{"formula": "NaLiYScSeS3", "sg": "R3m, rhombohedral", "case": "(0001) facet", "xc": "r2SCAN meta-GGA", "remark": "may be polar", "surface energy [J/m2]": 1.2}
{"formula": "Ti2NbSn", "sg": "Cmcm, orthorhombic", "case": "(001) facet, film 9.4 angstroms in thickness", "xc": "r2SCAN meta-GGA", "surface energy [J/m2]": 1.8}
{"formula": "NaZn2GaSe4", "sg": "I-42m, tetragonal", "case": "(001) facet", "xc": "r²SCAN+rVV10", "surface energy [J/m2]": 0.6}
{"formula": "PdSbSe", "sg": "P213, cubic", "case": "(110) facet, terminated by Se over Pd2SbSe", "xc": "r2SCAN meta-GGA", "surface energy [J/m2]": 0.7}
{"formula": "UAl4", "sg": "Imma", "case": "(103) surface", "xc": "r2SCAN meta-GGA", "surface energy [J/m2]": 1.4}
{"formula": "Nb4N5", "sg": "I4/m", "case": "(110) surface, 19.3 Å film", "xc": "DFT-LDA", "remark": "doubtful: it includes the strain energy of another functional's geometry", "surface energy [J/m2]": 2.7}
{"formula": "Sc2RuAl3", "sg": "P63/mmc", "case": "(10-10) surface, 13.7 Å film", "xc": "GGA-PBEsol", "surface energy [J/m2]": 1.5}
{"formula": "RhAs", "sg": "Pnma", "case": "(001) surface", "xc": "GGA-PBEsol", "surface energy [J/m2]": 1.1}
{"formula": "Ba2PdAs2", "sg": "C2/m, monoclinic", "case": "(100) facet, terminated by Ba over As", "xc": "r²SCAN+rVV10", "surface energy [J/m2]": 0.9}
{"formula": "LaSm3", "sg": "P63/mmc, hexagonal", "case": "(20-21) facet", "xc": "r2SCAN meta-GGA", "surface energy [J/m2]": 0.8}
{"formula": "AgGaTeSe", "sg": "Cc", "case": "(010) surface, ending in AgTe over GaSe", "xc": "r²SCAN+rVV10", "surface energy [J/m2]": 0.4}
{"formula": "Y2Cu3Ga4Al", "sg": "P-4m2, tetragonal", "case": "(112) facet, terminated by CuGa over Y2CuGa2Al", "xc": "r2SCAN meta-GGA", "surface energy [J/m2]": 1.3}
{"formula": "Ti5Nb3SnO", "sg": "C2221, orthorhombic", "case": "(010) facet", "xc": "GGA-PBEsol", "surface energy [J/m2]": 2.0}
{"formula": "NbIr", "sg": "Pmma, orthorhombic", "case": "(100) facet", "xc": "r2SCAN meta-GGA", "surface energy [J/m2]": 2.3}
{"formula": "Sc2SbTe", "sg": "P4/mmm", "case": "(110) surface, 14.5 Å film", "xc": "r²SCAN+SOC", "remark": "doubtful: it includes the strain energy of another functional's geometry", "surface energy [J/m2]": 0.5}
{"formula": "LaZn2PN4", "sg": "I-42m, tetragonal", "case": "(100) facet, terminated by 2 N over LaZn2P", "xc": "r2SCAN meta-GGA", "surface energy [J/m2]": 1.8}
{"formula": "Heusler Au2MnAl", "case": "(331) facet", "xc": "r2SCAN meta-GGA", "surface energy [J/m2]": 1.1}
{"formula": "Cs3NaCd4Te6", "sg": "F222, orthorhombic", "case": "(010) facet", "xc": "r²SCAN+rVV10", "surface energy [J/m2]": 0.3}
{"formula": "MgTi3N4", "sg": "Pm-3m, cubic", "case": "(100) facet", "xc": "GGA-PBEsol", "surface energy [J/m2]": 1.4}
{"formula": "TlSr2CaCu2O7", "sg": "P4/mmm, tetragonal", "case": "(110) facet", "xc": "r2SCAN meta-GGA", "surface energy [J/m2]": 1.1}
{"formula": "HfRhCuAl", "sg": "F-43m, cubic", "case": "(110) facet, film 8.8 angstroms in thickness", "xc": "r2SCAN meta-GGA", "surface energy [J/m2]": 1.8}
{"formula": "Heusler Ru2TiSn", "sg": "Fm-3m, cubic", "case": "(111) facet, terminated by half a layer of Ti over Ru", "xc": "r2SCAN meta-GGA", "surface energy [J/m2]": 2.7}
{"formula": "Er2Be2SiO7", "sg": "P-421m, tetragonal", "case": "(111) facet", "xc": "r2SCAN meta-GGA", "remark": "may be polar", "surface energy [J/m2]": 1.7}
{"formula": "Ta5Mo4", "sg": "I4/mmm, tetragonal", "case": "(110) facet, film 13.6 angstroms in thickness", "xc": "MACE-MPA-0 (machine-learned potential)", "surface energy [J/m2]": 2.7}